DFT results

crystal  space group  functional  result
RbTm<sub>5</sub>S<sub>8</sub>  C2/m  r²SCAN+rVV10  conventional cell volume (28 atoms) 709.0 Å³
TiO<sub>2</sub>  P3<sub>1</sub>21  PET-OMat-S (machine-learned potential)  cell volume 182.1 Å³; number of atoms in the cell 9
La<sub>3</sub>Sb<sub>2</sub>Te  P-3m1  HSE06  cell volume V 207.0 Å³; number of atoms in the cell 6
Ti<sub>8</sub>C<sub>5</sub>  R-3m  r²SCAN  cell volume V (hexagonal axes) 479.7 Å³; number of atoms in the cell 39